DFT results

Lu2Si2O7 (110) with a Mg (0001) overlayer, fit 2 by r²SCAN+rVV10 with HSE06 band edges (remark: this method failed a lab check: a barrier's change between two metals on one substrate) => n-type Schottky barrier height 1.51 eV, p-type Schottky barrier height 5.22 eV
Cs2S3 (110) with a PdTe2 (0001) overlayer by r²SCAN+rVV10 with HSE06 band edges (remark: this method failed a lab check: a barrier's change between two metals on one substrate) => n-type Schottky barrier height 1.92 eV, p-type Schottky barrier height 0.49 eV